DFT results

Crystal, Symmetry, Theory, Result
ordered ZnGe₀.₅Si₀.₅As₂, I4̄2m, r²SCAN, unit cell volume (16 atoms) 351.4 Å³
Co₃Ta, Pmmn, EAM (force field), conventional cell volume 98.23 Å³; number of formula units Z 2
MgMn₂O₄ (magnesium manganite), Cmc2₁, SevenNet-l3i5 (machine-learned potential), cell volume (Z = 4) 283.4 Å³
O₁₂PbSr₄Ti₃, Cm, r²SCAN, cell volume (Z = 2) 504.0 Å³